crystal; space group; method; result
tetragonal BeSiSb₂; I-42d; GW (G0W0 from r²SCAN); "theoretical least direct gap 1.50 eV; quasiparticle weight at valence top 0.78; quasiparticle weight at conduction bottom 0.79; theoretical band gap with spin-orbit coupling 0.92 eV; theoretical least direct gap with spin-orbit coupling 1.31 eV"
Li3SbO4; P2/c; HSE06; "theoretical least direct gap 5.25 eV; theoretical band gap with spin-orbit coupling 5.15 eV"
rhombohedral Cs₃Bi₃SnS₈; R-3m; HSE06; "theoretical least direct gap 2.36 eV; theoretical band gap with spin-orbit coupling 1.68 eV; theoretical least direct gap with spin-orbit coupling 2.15 eV"
tetragonal RbTl₂NpF₈; I-4m2; HSE06; theoretical least direct gap 2.30 eV
Fe5Te2I8; Cm; r²SCAN+U+rVV10; theoretical least direct gap 0.71 eV
Ca2B2O5; P212121; HSE06; "theoretical least direct gap 6.66 eV; theoretical band gap with spin-orbit coupling 6.55 eV"
Li2SnGeS4; I-42m; HSE06; theoretical least direct gap 2.46 eV
BaSb2O6; P-31m; HSE06; "theoretical least direct gap 5.01 eV; density 5.58 g/cm³; energy above competing phases -181 meV/atom"
triclinic Rb₂In₂(Te₄O₁₀)(TeO₃)₂; P-1; HSE06; "theoretical least direct gap 4.39 eV; theoretical band gap with spin-orbit coupling 4.29 eV; theoretical least direct gap with spin-orbit coupling 4.37 eV"
rhombohedral CdInPS; R3m; HSE06+D3; "theoretical least direct gap 1.68 eV; density 4.89 g/cm³; energy above competing phases 14 meV/atom"
rhombohedral Bi₃SbTe₆; R-3m; HSE06; "theoretical least direct gap 0.71 eV; theoretical band gap with spin-orbit coupling 0.10 eV; theoretical least direct gap with spin-orbit coupling 0.17 eV"
monoclinic Mn₃SiS₂F₆; C2; r²SCAN+U; theoretical least direct gap 3.51 eV
rhombohedral Mg₃ZnBr₈; R-3m; HSE06; "theoretical least direct gap 4.53 eV; theoretical band gap with spin-orbit coupling 4.37 eV; theoretical least direct gap with spin-orbit coupling 4.37 eV"
rhombohedral Ag₂Cd(CO₃)₂; R-3; r2SCAN; theoretical least direct gap 2.24 eV
triclinic C₁₁H₁₃N₃O₃; P-1; HSE06; "theoretical least direct gap 5.01 eV; theoretical band gap with spin-orbit coupling 5.01 eV"
Am(CN2)Cl; P21/m; HSE06; theoretical least direct gap 2.18 eV